Simulation summary

| compound | space group | theory | remark | result |
|---|---|---|---|---|
| trigonal Ge<sub>3</sub>Se<sub>2</sub>Te | P3m1 | r2SCAN + spin-orbit coupling | The undoped crystal's own electrons and holes change the coefficient by 10 μV/K or more up to 10¹⁸ per cm³ at 600 K and up to 10¹⁹ at 900 K, and the second set's often at heavier doping and lower temperature too. Those values, of which some even have their sign reversed, hang on the gap, and on giving electrons and holes the same relaxation time. r2SCAN usually makes a gap too narrow. HSE06 gives these bands a gap of 0.55 eV | intrinsic Seebeck coefficient at 600 K with DOS scattering -202 μV/K; intrinsic Seebeck coefficient at 900 K with DOS scattering -138 μV/K |
| orthorhombic ordered Ba<sub>0.5</sub>Sr<sub>1.5</sub>Si | Pmc2<sub>1</sub> | HSE06 + spin-orbit coupling | - | intrinsic Seebeck coefficient at 300 K with DOS scattering -642 μV/K; intrinsic Seebeck coefficient at 600 K with DOS scattering -398 μV/K; intrinsic Seebeck coefficient at 900 K with DOS scattering -303 μV/K |